DFT results

Within DFT (r2SCAN), tetragonal NiCo₂Fe (P4/mmm) is found to have a unit cell volume (Z = 1) of 43.72 Å³ and a volume per atom of 10.93 Å³.

trigonal PdCo₄Pt (P3m1) was studied in DFT (PBEsol), where its unit cell volume equals 72.85 Å³ and its number of formula units Z equals 1.

rhombohedral KF₂ (R3̄m) was studied in optPBE-vdW, where its unit cell volume (hexagonal axes) equals 383.2 Å³ and its number of atoms in the cell equals 18.

trigonal Bi₂NiSr₃O₉ (P3̄m1) was studied in hybrid DFT (HSE06), where its unit cell volume (Z = 1) equals 204.4 Å³ and its volume per atom equals 13.63 Å³.

Within DFT (PBEsol), orthorhombic ZnMg₃O₄ (Cmmm) is found to have a unit cell volume of 151.0 Å³, a number of formula units Z of 2 and a volume per atom of 9.435 Å³.

rhombohedral W₇ZrS₁₆ (R3m) was studied in HSE06+D3, where its unit cell volume (hexagonal axes) equals 1225 Å³ and its number of atoms in the cell equals 72.

Ti4C2SbAs (P-6m2) was studied in DFT (r2SCAN), where its unit cell volume equals 112.6 Å³ and its number of atoms in the cell equals 8.

Within PET-MAD-S 1.6+D3(BJ) (machine-learned potential), rhombohedral BiSbSeTe₂ (R3m) is found to have a unit cell volume (hexagonal axes, 15 atoms) of 476.0 Å³ and a volume per atom of 31.73 Å³.

trigonal Al₃N₂P (P31m) was studied in LAK, where its unit cell volume (12 atoms) equals 160.5 Å³ and its volume per atom equals 13.37 Å³.

Within DFT (PBEsol), rhombohedral Fe₂OS (R3̄m) (remark: not the ground state) is found to have a unit cell volume (hexagonal axes, Z = 3) of 136.8 Å³.

B2 KI was studied in r²SCAN+rVV10, where its unit cell volume equals 76.14 Å³ and its number of atoms in the cell equals 2.

Within OFR2, hexagonal SnV₄N₂O (P6̄m2) is found to have a unit cell volume (Z = 1) of 88.25 Å³.

Within optB86b-vdW, tetragonal BiAcTe (I4/mmm) is found to have a unit cell volume of 418.0 Å³ and a number of formula units Z of 4.

Within DFT (r2SCAN), cubic MoZr₃N₆ (Ia3̄) is found to have a unit cell volume (80 atoms) of 996.8 Å³ and a volume per atom of 12.46 Å³.

Within MS-B86bl, monoclinic VH₄O₂I₂ (C2/m) is found to have a unit cell volume of 365.7 Å³ and a number of formula units Z of 2.

Within SevenNet-l3i5 (machine-learned potential), monoclinic NaRb₅C₂O₆F₂ (Pm) is found to have a unit cell volume of 311.1 Å³ and a number of formula units Z of 1.

Within DFT (r2SCAN), hexagonal Hf₇Si (P6̄m2) is found to have a unit cell volume of 166.8 Å³ and a number of atoms in the cell of 8.

Within PBE+D3, RbNaHI (P4mm) is found to have a unit cell volume of 135.2 Å³ and a number of atoms in the cell of 4.

trigonal MoMnBr₆ (P312) was studied in r²SCAN+U+rVV10, where its unit cell volume equals 222.8 Å³, its number of atoms in the cell equals 8 and its volume per atom equals 27.85 Å³.

Within r²SCAN+rVV10, triclinic GeZrSSe₃ (P1) is found to have a unit cell volume of 149.5 Å³ and a number of atoms in the cell of 6.

Within DFT (r2SCAN), cubic GaMnNi₂ (Fm3̄m) is found to have a unit cell volume of 192.1 Å³ and a number of atoms in the cell of 16.

trigonal Ti₃S₄Se₂ (P3m1) was studied in rVV10, where its unit cell volume equals 185.1 Å³ and its number of atoms in the cell equals 9.

CaGaSn4 (Immm) was studied in DFT (PBEsol), where its unit cell volume equals 307.7 Å³ and its number of formula units Z equals 2.

rhombohedral PtSe₂ (R3̄m) was studied in optB88-vdW, where its unit cell volume (hexagonal axes) equals 211.6 Å³ and its number of atoms in the cell equals 9.